[DFT (PBEsol)] CaNi3Sb2 in C2/m: unit cell volume = 438.0 Å³, number of atoms in the cell = 24
[HSE06 hybrid DFT] Bi12IrTa2ReO28 in P1: unit cell volume (Z = 1) = 656.9 Å³
[DFT-LDA] GeSi3C3Sn in Pmm2: unit cell volume (Z = 1) = 107.3 Å³, volume per atom = 13.42 Å³
[r2SCAN meta-GGA] defect chalcopyrite HgIn2Te4: unit cell volume = 507.6 Å³, number of formula units Z = 2
[rev-vdW-DF2] NbNi3 in Pmmn: unit cell volume = 97.70 Å³, number of atoms in the cell = 8
[r2SCAN meta-GGA] NbZn2Al in P4/mmm: unit cell volume (4 atoms) = 60.08 Å³, volume per atom = 15.02 Å³
[HSE06 hybrid DFT] TiIrGe in P-62m: unit cell volume = 135.7 Å³, number of formula units Z = 3
[LAK] SrPd2As2 in I4/mmm: unit cell volume = 208.4 Å³, number of formula units Z = 2, volume per atom = 20.84 Å³
[DFT (PBEsol)] HgPb3Se3Te in R3m: unit cell volume (hexagonal axes, Z = 3) = 732.4 Å³
[rMS-RPBEl] nickel carbide in R-3c: unit cell volume (hexagonal axes, Z = 6) = 231.8 Å³
[SevenNet-l3i5 (machine-learned potential)] CoNiSi2 in Pmn21 (remark: doubtful: it relaxed to a cell whose proportions differ from the given one's by over 8%): unit cell volume = 94.94 Å³, number of formula units Z = 2
[DFT (PBEsol)] BaCaZnBiAs in Cmc21: unit cell volume = 579.3 Å³, number of formula units Z = 4
[r2SCAN meta-GGA] CsRb6Na5O12 in Pmm2: unit cell volume (24 atoms) = 451.9 Å³
[r2SCAN+D4] CsH2As in C2: unit cell volume (Z = 2) = 187.7 Å³, volume per atom = 23.46 Å³
[r2SCAN+rVV10] GeBiS in C2/m: unit cell volume (Z = 4) = 322.7 Å³, volume per atom = 26.89 Å³
[r2SCAN+SOC] Y2ZnGa3 in P3m1: unit cell volume = 120.7 Å³, number of atoms in the cell = 6
[r2SCAN meta-GGA] Sc8Te7Se5 in Pm: unit cell volume = 492.3 Å³, number of formula units Z = 1, volume per atom = 24.62 Å³
[DFT (PBEsol)] hcp copper in P63/mmc: unit cell volume = 22.94 Å³, number of atoms in the cell = 2
[DFT (PBEsol)] PbCd2Te3 in Imm2: unit cell volume (12 atoms) = 455.6 Å³
[MACE-MPA-0 (machine-learned potential)] La2RuGaO6 in I4/m: unit cell volume = 248.0 Å³, number of formula units Z = 2
[r2SCAN meta-GGA] GdCo3P2 in Pmmn: unit cell volume (36 atoms) = 472.0 Å³, volume per atom = 13.11 Å³
[r2SCAN meta-GGA] YNbF6 in Pm: unit cell volume (48 atoms) = 712.3 Å³, volume per atom = 14.84 Å³
[r2SCAN meta-GGA] SrZnInCd2 in C2: unit cell volume (10 atoms) = 250.9 Å³, volume per atom = 25.09 Å³
[PET-MAD-S 1.6 (machine-learned potential)] Cu3Sn in P63/mmc: unit cell volume = 112.5 Å³, number of atoms in the cell = 8
[AM05] Mo4Ru3Al in P4/mmm: unit cell volume (8 atoms) = 115.0 Å³
[r2SCAN meta-GGA] Mn6NiSb6 in P-62m: unit cell volume (13 atoms) = 262.9 Å³
[DFT (PBEsol)] HfPtSe2Te2 in P2/m: unit cell volume (6 atoms) = 145.6 Å³
[DFT (PBE)] TiTaNb2 in Pmmm: unit cell volume (Z = 1) = 71.67 Å³
[PET-OMat-S (machine-learned potential)] Ti3Cr2N5 in C2/m: unit cell volume (Z = 2) = 185.4 Å³
[MACE-MPA-0 (machine-learned potential)] PbSi6C4Ge3 in R3m (remark: doubtful: it relaxed to a cell whose proportions differ from the given one's by over 8%): unit cell volume (hexagonal axes, 42 atoms) = 640.8 Å³
[r2SCAN meta-GGA] SnP2S6 in R3: unit cell volume (hexagonal axes, Z = 3) = 647.2 Å³
[DFT (PBEsol)] tungsten trisulfide in P6/mmm: unit cell volume = 327.3 Å³, number of formula units Z = 3